Simulation summary

## ScTe5 (Cmcm)
r²SCAN+rVV10 results
interband ε2 (0.5 eV): 25
interband ε2 (0.75 eV): 16
interband ε2 (1 eV): 23
interband ε2 (1.25 eV): 28
interband ε2 (1.5 eV): 12
interband ε2 (2 eV): 7.1

## ScCaSe2 (R-3m)
r²SCAN results
interband ε2 (3 eV): 0.68
interband ε2 (5 eV): 6.8